When GeSSe [P3m1] is calculated with optB86b-vdW, the unit cell volume is 128.5 Å³ and the number of formula units Z is 2. We ran r2SCAN on AsGa5P4 [R3m] and found that its unit cell volume (hexagonal axes) is 621.9 Å³ and its number of formula units Z is 3. We ran LDA on PtSi2 [Pnnm] and found that its conventional cell volume is 93.28 Å³ and its number of atoms in the cell is 6. We ran PBEsol on C3TaZr2 [P-3m1] and found that its unit-cell volume is 72.31 Å³ and its number of formula units Z is 1. When orthorhombic BaBr2 [Pnma] is calculated with vdW-DF-cx, the unit-cell volume is 395.5 Å³ and the number of atoms in the cell is 12. We ran r²SCAN+U on ordered Ba0.25Sr0.75MnO3 [P-6m2] and found that its volume of the conventional unit cell (20 atoms) is 239.2 Å³. We ran HSE12 on Li2MgSnTe4 [I-4] and found that its cell volume is 523.0 Å³ and its number of formula units Z is 2. When Cu4Pt3 [I4/mmm] is calculated with r2SCAN, the unit cell volume is 184.0 Å³ and the number of formula units Z is 2.